ScMo₂Al₂In₂ (Imm2, No. 44) / HISS / speed of sound (longitudinal, polycrystalline): 6.038 km/s / vt (polycrystal): 3.442 km/s / θD from elastic constants: 434.6 K
Ag₂MnAsSe₄ (I4̄, No. 82) / r2SCAN+rVV10 / theoretical density: 5.36 g cm⁻³
ordered BiSbS₀.₅Te₂.₅ (R3m, No. 160), uniaxially strained by +1% along [112̄0] / HSE06+D3 / volume: 32.0 Å³ per atom
RaPb₃Br₈ (Pm3̄m, No. 221) / r2SCAN+rVV10 / electric field gradient (EFG) Vzz at radium nuclei: 0.00 ×10²¹ V/m² / electric field gradient (EFG) Vzz at lead nuclei: -1.51 ×10²¹ V/m² / ηQ(Pb): 0.00 / electric field gradient (EFG) Vzz at bromine nuclei: -8.85 ×10²¹ V/m² / ηQ(Br): 0.00 / size of the Br NMR quadrupolar coupling CQ: 66.0 MHz
Rh₂Ir₂Pt (P3̄m1, No. 164) / r2SCAN meta-GGA / imaginary part of the dielectric constant due to interband transitions at 0.5 eV: 189 / imaginary part of the dielectric constant due to interband transitions at 0.75 eV: 113 / imaginary part of the dielectric constant due to interband transitions at 1 eV: 75 / imaginary part of the dielectric constant due to interband transitions at 1.25 eV: 50 / imaginary part of the dielectric constant due to interband transitions at 1.5 eV: 40 / imaginary part of the dielectric constant due to interband transitions at 2 eV: 34
ordered Cd₀.₈Mg₀.₂Se₀.₁S₀.₁Te₀.₈ (P1, No. 1), under 6 GPa / HSE06 hybrid DFT / calculated energy band gap: 2.05 eV
TlBiCoF₆ (P3, No. 143) / r2SCAN+U / basal-plane hole effective mass: 7.2 m0 / hole effective mass along c: 7.3 m0
K₂NaAlH₆ (Fm3̄m, No. 225), temp. 300 K / r2SCAN meta-GGA / wavenumber below which vibrational modes carry 50% of the heat current: 81 cm^-1 / wavenumber below which vibrational modes carry 90% of the heat current: 185 cm^-1
ordered BaGa₁.₅Al₀.₅ (Cm, No. 8) / r2SCAN meta-GGA / Re(ε) at 633 nm: 6.1 / ε2 at 633 nm: 31
AcScTeO6 (P312), +2% uniaxial strain along [0001] / r2SCAN meta-GGA (remark: without LO-TO splitting) / ω_max(Γ): 692 cm^-1
SrZn (R3̄m, No. 166) / r2SCAN+rVV10 / bulk modulus: 21 GPa
ScGaTeO₆ (P3̄1c, No. 163) / r2SCAN meta-GGA / formation enthalpy: -2.16 eV per atom
Rb₄OTe (Cmcm, No. 63) / r2SCAN+rVV10 / 4p orbital population per Rb atom (occupied states): 6.0 / occupied Rb 4p band center relative to the valence band maximum: -11.42 eV / 2p orbital population per O atom (occupied states): 5.4 / occupied O 2p band center relative to the valence band maximum: -0.34 eV / 5s orbital population per Te atom (occupied states): 1.8 / occupied Te 5s band center relative to the valence band maximum: -9.61 eV
HfZr₂NiAu₂Al₃ (Amm2, No. 38) / r2SCAN meta-GGA / volume: 17.5 Å³ per atom
a-Si₆₄C₃₆ (at.%, ρ = 2.618 g/cm³) / r2SCAN+rVV10 (remark: a learned potential made the glass; this method failed its lab check; its conductivities tend to be low) / kAF (T = 100 K): 0.446 W m-1 K-1 / kAF (T = 150 K): 0.661 W m-1 K-1 / kAF (T = 200 K): 0.799 W m-1 K-1 / kAF (T = 250 K): 0.888 W m-1 K-1 / kAF (T = 400 K): 1.02 W m-1 K-1 / kAF (T = 500 K): 1.05 W m-1 K-1
cubic Al₃SmPb₂O₈ (Pn3̄m), antisite Sm on the Pb sublattice / r2SCAN with HSE06 band edges (remark: further charges may be stable; The perfect crystal gains by a distortion that a defect or a carrier set off in another calculation, so it is probably unstable at 0 K, and these numbers are for the undistorted form) / emission bandwidth at 300 K for hole capture by a center of charge 0: 0.63 eV